rhombohedral N₄NpU (R3̄m) by r²SCAN -> E_form -1.34 eV per atom
monoclinic Cl₂PdSe₆ (P2₁/c) by r²SCAN+rVV10 -> E_form -0.27 eV per atom
Hg2Nb2O7 (Fd-3m) by GGA-PBEsol -> E_form -1.86 eV per atom
rhombohedral CLaTh (R3̄m), nonmagnetic calculation by r²SCAN+rVV10 -> E_form -0.24 eV per atom